1. In3As2Sb (space group Cm): PET-OMAD-S (machine-learned potential) unit cell volume (Z = 2) 363.8 Å³, volume per atom 30.32 Å³
2. La6WO12 (space group R-3): r2SCAN unit cell volume (hexagonal axes, 57 atoms) 913.7 Å³
3. PaBr2Cl2 (space group Cmmm): r2SCAN+rVV10 unit cell volume 325.9 Å³, number of atoms in the cell 10, volume per atom 32.59 Å³
4. CaMgAu2Zn (space group F222): BEEF-vdW unit cell volume 444.0 Å³, number of atoms in the cell 20, volume per atom 22.20 Å³
5. half-Heusler MgPtSb (space group F-43m): r2SCAN-L unit cell volume 251.8 Å³, number of formula units Z 4, volume per atom 20.98 Å³
6. WReAlSi3 (space group P4mm): r2SCAN unit cell volume 80.76 Å³, number of formula units Z 1
7. GeSi7 (space group I-42m): PBEsol unit cell volume (16 atoms) 327.0 Å³
8. ZnO (space group I4/m): PBEsol unit cell volume 225.5 Å³, number of formula units Z 8
9. MgFe3Ge2O8 (space group C2/m): PBE+U unit cell volume (28 atoms) 332.4 Å³
10. Heusler YPd2Bi: r2SCAN unit cell volume 327.5 Å³, number of formula units Z 4
11. Cu2OF2 (space group Ibam): r2SCAN unit cell volume 220.0 Å³, number of formula units Z 4, volume per atom 11.00 Å³
12. SnS2 (space group Pna21): PET-MAD-S 1.6 (machine-learned potential) unit cell volume (Z = 4) 334.6 Å³, volume per atom 27.88 Å³
13. Mg2CdSb2 (space group P3m1): r2SCAN unit cell volume (5 atoms) 132.1 Å³
14. AlSiS (space group R-3m): HSE06 unit cell volume (hexagonal axes) 415.4 Å³, number of atoms in the cell 18, volume per atom 23.08 Å³
15. BaZnO2 (space group P4/nmm): PET-OMat-S (machine-learned potential) unit cell volume (Z = 2) 126.4 Å³
16. Sc4GaN5 (space group R-3m): PBE unit cell volume (hexagonal axes) 335.4 Å³, number of atoms in the cell 30